barium zinc oxysulfide (space group #156)
functional: PET-MAD-S 1.6 (machine-learned potential)
unit cell volume (4 atoms): 85.33 Å³

Nb2CeSb4 (space group #57)
functional: r2SCAN+rVV10
unit cell volume: 703.6 Å³
number of formula units Z: 4